| Crystal | Space group | System | Theory | Total magnetic moment per atom [Bohr magnetons per atom] |
|---|---|---|---|---|
| Rb2NaYbF6 | R-3, #148 | - | DFT-r2SCAN | 0.0 |
| Mn3Ni12In | P4/mmm, #123 | - | DFT-r2SCAN | 1.1 |
| Fe2CoNiGe8 | Immm, #71 | +1.6% biaxial strain in the (010) plane, other dimensions held | DFT-HSE06 | 0.2 |
| NiNb2O6 | P42/mnm, #136 | - | r²SCAN+U | 0.0 |